Q: What does DFT-r2SCAN give for orthorhombic Mo2Cu2O5 in Pmm2, orthorhombic?
A: The unit cell volume (72 atoms) is 922.3 Å³.

Task: estimate the r²SCAN+U result for trigonal NbSnTiO6 in P-31c, trigonal.
Answer: unit cell volume (Z = 2) 206.6 Å³

Task: estimate the r²SCAN+rVV10 result for cubic trilithium bismuthide.
Answer: unit cell volume (16 atoms) 297.3 Å³

Q: What does DFT-PBEsol give for tetragonal Al5Ag3 in P4/mmm, tetragonal?
A: The unit cell volume is 131.6 Å³, the number of atoms in the cell is 8 and the volume per atom is 16.44 Å³.

Q: What does DFT-PBEsol give for L12 Ir3Ta?
A: The unit cell volume (Z = 1) is 58.55 Å³.

Q: What does PET-OMat (a learned potential that was trained on PBE), at its own relaxed structure and not DFT's give for FeSi-type AlPt?
A: The unit cell volume (8 atoms) is 118.6 Å³.

Task: estimate the DFT-r2SCAN result for trigonal Bi5Pr4Li2Rb4 in P-3m1, trigonal.
Answer: unit cell volume (15 atoms) 663.6 Å³

Task: estimate the DFT-PBEsol result for orthorhombic Ti5C4N in Immm, orthorhombic.
Answer: unit cell volume (Z = 2) 196.2 Å³

Task: estimate the vdW-DF3-opt2 result for tetragonal Pt5Y2Si2 in P4/mmm, tetragonal.
Answer: unit cell volume (Z = 1) 153.7 Å³

Task: estimate the DFT-r2SCAN result for orthorhombic SnCu5Y12 in Immm, orthorhombic.
Answer: unit cell volume (36 atoms) 935.3 Å³

Task: estimate the DFT-r2SCAN result for γ-zirconium monohydride in P4_2/mmc, tetragonal.
Answer: unit cell volume (4 atoms) 52.48 Å³

Q: What does DFT-r2SCAN give for rhombohedral CuLi3F6 in R3, rhombohedral?
A: The unit cell volume (hexagonal axes) is 283.0 Å³ and the number of formula units Z is 3.

Q: What does DFT-r2SCAN give for orthorhombic Zn5Nd2Ge4 in Amm2, orthorhombic?
A: The unit cell volume (22 atoms) is 420.6 Å³.

Task: estimate the DFT-r2SCAN result for orthorhombic AgHoBaTe3 in Cmcm, orthorhombic.
Answer: unit cell volume (Z = 4) 780.7 Å³

Task: estimate the r²SCAN+rVV10 result for TiW2CN2 in P3m1.
Answer: unit cell volume (Z = 1) 60.64 Å³ and volume per atom 10.11 Å³

Task: estimate the r²SCAN+U result for NiPoF6 in I4/m.
Answer: unit cell volume (16 atoms) 267.7 Å³

Q: What does DFT-r2SCAN give for Li3BiS4 in I-42m?
A: The unit cell volume is 359.1 Å³, the number of formula units Z is 2 and the volume per atom is 22.45 Å³.

Task: estimate the DFT-PBEsol result for monoclinic Al3GaAs4 in Pm, monoclinic.
Answer: unit cell volume 183.0 Å³ and number of atoms in the cell 8

Q: What does Tersoff (force field) give for ST12 carbon?
A: The unit cell volume is 69.78 Å³ and the number of atoms in the cell is 12.

Task: estimate the DFT-r2SCAN result for orthorhombic Pt2Er6CaPo2 in Imm2, orthorhombic.
Answer: unit cell volume (Z = 2) 612.5 Å³

Task: estimate the DFT-r2SCAN result for cubic ReTi in Pm-3m, cubic.
Answer: unit cell volume (Z = 1) 29.90 Å³ and volume per atom 14.95 Å³

Q: What does DFT-PBEsol give for NbV2W3 in Cmmm?
A: The unit cell volume (Z = 2) is 181.9 Å³.

Task: estimate the GAM result for monoclinic HgInAu5AgMg4 in P2/m, monoclinic.
Answer: unit cell volume 235.5 Å³ and number of formula units Z 1

Task: estimate the DFT-r2SCAN result for orthorhombic CuNi4Y in Cmmm, orthorhombic.
Answer: unit cell volume 161.3 Å³, number of formula units Z 2 and volume per atom 13.44 Å³

Q: What does TM give for tetragonal Li2Au2La in I4/mmm, tetragonal?
A: The unit cell volume (10 atoms) is 206.0 Å³ and the volume per atom is 20.60 Å³.

Q: What does DFT-r2SCAN give for Pt8Al21 in I41/a?
A: The unit cell volume (Z = 4) is 1796 Å³.

Q: What does MACE-MPA-0 (machine-learned potential) give for cubic Ga2Pd in Fm-3m, cubic?
A: The unit cell volume is 216.8 Å³ and the number of atoms in the cell is 12.

Q: What does DFT-HSE06 give for CaTiPb2O6 in F-43m?
A: The unit cell volume (40 atoms) is 527.2 Å³ and the volume per atom is 13.18 Å³.

Task: estimate the DFT-PBEsol result for MgCdZn2S4 in R3m.
Answer: unit cell volume (hexagonal axes) 513.5 Å³ and number of formula units Z 3

Q: What does HISS+SOC give for rhombohedral Ta6CSb in R-3, rhombohedral?
A: The unit cell volume (hexagonal axes, Z = 3) is 403.4 Å³.

Task: estimate the PET-OMAD-S (machine-learned potential) result for rhombohedral Zr3Hf2N5 in R-3m, rhombohedral.
Answer: unit cell volume (hexagonal axes) 348.6 Å³, number of formula units Z 3 and volume per atom 11.62 Å³

Q: What does WC give for trigonal Ti2HfSr3O9 in P-3m1, trigonal?
A: The unit cell volume (Z = 1) is 186.5 Å³.